First-principles data

Ti4GaPb [P-6m2] / DFT-r2SCAN / volume of the unit cell 105.2 Å³ / number of atoms in the cell 6
Cu4Au [I4/m] / AM05 / unit cell volume 125.2 Å³ / number of atoms in the cell 10
Al4CaNa [Pmma] / DFT-r2SCAN / conventional cell volume 251.0 Å³ / number of formula units Z 2
InZr2C [R3m] / DFT-PBEsol / unit cell volume (hexagonal axes, Z = 3) 214.9 Å³
ordered Zr0.75Ti0.25B2 [Pmmm] / DFT-r2SCAN / volume of the unit cell 118.7 Å³ / number of atoms in the cell 12 / volume per atom 9.890 Å³
ZnHg [P4/mmm] / DFT-r2SCAN / conventional cell volume 39.03 Å³ / number of formula units Z 1 / volume per atom 19.52 Å³
Fe2BaKO6 [R-3m] / DFT-r2SCAN / cell volume (hexagonal axes) 751.2 Å³ / number of formula units Z 6
InAlSe3 [P63/mmc] / DFT-PBE / cell volume V 250.2 Å³ / number of atoms in the cell 10
Ta3LiN4 [Pnnm] / DFT-r2SCAN / unit cell volume 161.3 Å³ / number of formula units Z 2 / volume per atom 10.08 Å³
FeCuCl6 [P2/c] / r2SCAN+rVV10 / unit cell volume 367.4 Å³ / number of formula units Z 2
CuAu-I GaAlAs2 / GFN1-xTB (tight binding) / cell volume 91.24 Å³ / number of formula units Z 1
zinc blende GaP [F-43m] / PET-OMAD-S (machine-learned potential) / unit-cell volume (Z = 4) 160.9 Å³
Sn2BaRb2Se4 [C2/m] / DFT-HSE06 / conventional cell volume 634.8 Å³ / number of formula units Z 2
Li3CuV4O12 [C2] / r2SCAN+rVV10 / volume of the unit cell 472.0 Å³ / number of formula units Z 2
HfNiPdSn [F-43m] / r2SCAN+rVV10 / cell volume 260.5 Å³ / number of formula units Z 4
Rh2O3(II)-type Fe2O3 [Pbcn] / DFT-PBEsol (remark: doubtful) / unit cell volume 164.2 Å³ / number of formula units Z 4
NpScSr2S6 [P21/c] / DFT-r2SCAN / conventional cell volume 489.6 Å³ / number of formula units Z 2
MnFeO2(OH) [I41/a] / r2SCAN+U+rVV10 / conventional cell volume (Z = 16) 961.9 Å³
Pt2MnCa2 [Immm] / DFT-r2SCAN / unit cell volume (Z = 2) 214.7 Å³
GaAgPt2 [Fmmm] / PET-OMAD-S (machine-learned potential) / unit-cell volume 240.8 Å³ / number of formula units Z 4
AlZn [Fd-3m] / DFT-r2SCAN / unit cell volume (Z = 8) 253.0 Å³ / volume per atom 15.81 Å³
SnSc2BaO6 [R32] / SevenNet-l3i5 (machine-learned potential) / cell volume V (hexagonal axes) 419.9 Å³ / number of formula units Z 3
NiCu [P63/mmc] / DFT-r2SCAN / unit cell volume (Z = 2) 43.43 Å³
ScHf3O2S2 [P3m1] / DFT-HSE06 / unit cell volume (8 atoms) 112.6 Å³ / volume per atom 14.07 Å³
ThSmN2 [R-3m] / DFT-PBEsol / volume of the conventional unit cell (hexagonal axes) 196.2 Å³ / number of atoms in the cell 12
CuTiO5Se [P-1] / r2SCAN+rVV10 / cell volume V (Z = 2) 201.6 Å³
WO3 [Pm-3m] / LAK / unit cell volume (4 atoms) 55.73 Å³
Fe4Li2OF8 [Cc] / PBE+U / unit-cell volume (Z = 4) 711.6 Å³
Nb2Ta2C3 [R-3m] / DFT-r2SCAN / conventional cell volume (hexagonal axes) 259.8 Å³ / number of formula units Z 3
Cd3Te2Se [Cmc21] / PBEsol+D3(BJ) / volume of the unit cell (Z = 4) 746.2 Å³
ordered Cs0.2Rb0.2Li0.6Br [Cm] / DFT (LDA) / unit cell volume (20 atoms) 545.1 Å³
CdTi2 [I4/mmm] / HISS / unit-cell volume (6 atoms) 108.5 Å³